HSE06+D3 gives perovskite KZnF3 in Pm-3m a conventional cell volume (Z = 1) of 66.00 Å³ and a volume per atom of 13.20 Å³.
DFT (r2SCAN) gives Ag2MgHgCl6 in R3 a cell volume (hexagonal axes) of 697.5 Å³, a number of formula units Z of 3 and a volume per atom of 23.25 Å³.
DFT (PBEsol) gives LaYPt4Ni6 in Immm a unit cell volume of 369.1 Å³, a number of atoms in the cell of 24 and a volume per atom of 15.38 Å³.
DFT (r2SCAN) predicts that Zr2CuC in P6_3/mmc has a unit cell volume of 127.4 Å³ and a number of formula units Z of 2.
hybrid DFT (HSE06) predicts that IrMn3Ag2 in Pm (remark: doubtful) has a unit cell volume of 97.91 Å³, a number of formula units Z of 1 and a volume per atom of 16.32 Å³.
DFT (PBEsol) gives Li2TlAsSeS3 in Cm a cell volume of 356.4 Å³ and a number of formula units Z of 2.
r2SCAN+SOC predicts that MgZrCu in P4/nmm has a cell volume V (Z = 2) of 111.8 Å³ and a volume per atom of 18.63 Å³.
PBE+U predicts that CsVSi2O6 in Pmn21 has a cell volume (Z = 2) of 319.6 Å³.
DFT (PBEsol) gives CuSe in F-43m a cell volume of 158.0 Å³, a number of formula units Z of 4 and a volume per atom of 19.76 Å³.
DFT (r2SCAN) predicts that SnBF4 in P2_1/c has a volume of the unit cell (24 atoms) of 319.0 Å³ and a volume per atom of 13.29 Å³.
r2SCAN+rVV10 gives TaSF3 in Immm a unit cell volume (20 atoms) of 364.8 Å³.
PET-OMat-S (machine-learned potential) predicts that Ag2HgSnSTe3 in Cm has a unit-cell volume (Z = 2) of 516.7 Å³ and a volume per atom of 32.29 Å³.
DFT (r2SCAN) gives TiCr2 in Fd-3m a unit cell volume (Z = 8) of 317.8 Å³.
MACE-MPA-0 (machine-learned potential) predicts that Ti4Ru3Al in Pmmm has a cell volume V (8 atoms) of 118.2 Å³.
PET-MAD-S 1.6 (machine-learned potential) predicts that Sr3Li2Zn2As4 in P-3m1 has a cell volume V (Z = 1) of 254.9 Å³.
DFT (r2SCAN) gives Pr2Zn3Ge6 in Cmcm a unit cell volume of 877.4 Å³ and a number of formula units Z of 4.
r2SCAN+rVV10 gives Pt2HgTe in P-6m2 a unit-cell volume (4 atoms) of 82.04 Å³.
r2SCAN+D4 gives cubic Lu2O3 a unit cell volume of 1105 Å³ and a number of atoms in the cell of 80.
DFT (PBEsol) predicts that LiNbRuPb in F-43m has a unit cell volume (16 atoms) of 256.0 Å³ and a volume per atom of 16.00 Å³.
DFT (PBEsol) predicts that Cd5S4Se in R3m has a cell volume (hexagonal axes, 30 atoms) of 763.8 Å³ and a volume per atom of 25.46 Å³.
DFT (r2SCAN) gives ErAl2Ge2 in P-3m1 a unit-cell volume (5 atoms) of 101.6 Å³.
SCAN gives RbPH in P1 a unit-cell volume (6 atoms) of 170.2 Å³.
PET-MAD-S 1.6 (machine-learned potential) predicts that TaNb2TiN4 in R3m has a cell volume (hexagonal axes, 24 atoms) of 252.4 Å³ and a volume per atom of 10.52 Å³.
r2SCAN+rVV10 gives Nb3MnP4 in Amm2 a cell volume of 256.0 Å³ and a number of atoms in the cell of 16.